## Au3Ba8 [R-3]
DFT (r2SCAN) results
ΔEf: -0.4 eV atom⁻¹

## Sn2Ir [Fm-3m]
HSEsol results
ΔEf: -0.4 eV atom⁻¹

## CaMgSi (calcium magnesium silicide) [Pnma]
optB86b-vdW results
ΔEf: -0.5 eV atom⁻¹

## AlIr5Sc2B2 [P4/mbm]
DFT (r2SCAN) results
ΔEf: -1.0 eV atom⁻¹

## Fe2Ti3Sb(PO4)6 [P1]
r²SCAN+U results
ΔEf: -2.5 eV atom⁻¹

## Pt2Ni2Cu3Ru [I4mm]
r²SCAN-L results
remark: doubtful: it includes the strain energy of another functional's geometry
ΔEf: 0.1 eV atom⁻¹

## GaYO2 [P2_1/m]
DFT (r2SCAN) results
ΔEf: -2.7 eV atom⁻¹

## SnAuCu [I4mm]
SevenNet-0 (machine-learned potential) results
ΔEf: 0.0 eV atom⁻¹

## Sn2AsTe [R-3m]
r²SCAN+rVV10 results
ΔEf: -0.2 eV atom⁻¹

## Cr2Rh3Zn [Pmmm]
DFT (r2SCAN) results
ΔEf: -0.2 eV atom⁻¹

## Cd2BeTe3 [P42/mnm]
r²SCAN+rVV10 results
ΔEf: -0.4 eV atom⁻¹

## TaRb3Te4 [I-43m]
rSCAN results
remark: doubtful: it includes the strain energy of another functional's geometry
ΔEf: -0.9 eV atom⁻¹